Compound, Symmetry, Method, Result
copper mercury hafnium telluride (Cu2HgHfTe4), P-42m, HSEsol, cell volume V 231.3 Å³; number of formula units Z 1
Mg3Au4Al intermetallic, P4/mmm, mBEEF, cell volume V (8 atoms) 133.1 Å³; volume per atom 16.64 Å³
sodium rhodium arsenide (NaRhAs), P2_13, r2SCAN, cell volume V (12 atoms) 262.0 Å³
lead titanium vanadium oxide (Pb2TiVO6), I4mm, r2SCAN, cell volume V (20 atoms) 269.0 Å³
CuSn2 intermetallic, Fm-3m, PET-OMAD-S (machine-learned potential), cell volume V (12 atoms) 260.4 Å³
scandium gold antimonide (Sc3Au3Sb4), I-43d, r2SCAN, cell volume V (40 atoms) 894.4 Å³; volume per atom 22.36 Å³
SiSn, Fm-3m, PBEsol, cell volume V 173.5 Å³; number of formula units Z 4; volume per atom 21.69 Å³
Sn2S3Se, Ima2, LDA, cell volume V 555.4 Å³; number of atoms in the cell 24; volume per atom 23.14 Å³
cesium zinc bromide (Cs3ZnBr5), I4/mcm, r2SCAN, cell volume V (36 atoms) 1429 Å³
rocksalt scandium nitride, -, SevenNet-0 (machine-learned potential), cell volume V 91.88 Å³; number of formula units Z 4
PbSnC2Si8, P1, SevenNet-l3i5 (machine-learned potential), cell volume V (Z = 1) 224.3 Å³
BeSiN2, Pmc21, r²SCANh, cell volume V (Z = 2) 66.00 Å³
rocksalt zinc oxide, Fm-3m, PBE+D3(BJ), cell volume V 78.97 Å³; number of atoms in the cell 8
cesium rubidium zirconium fluoride (CsRbZrF6), P-3m1, PET-MAD-S 1.6 (machine-learned potential), cell volume V (Z = 2) 332.2 Å³
Zr3HfCN3, Amm2, PBEsol, cell volume V (16 atoms) 190.8 Å³
scandium tin oxide (ScSnO2), C2/m, SevenNet-l3i5 (machine-learned potential), cell volume V (8 atoms) 122.1 Å³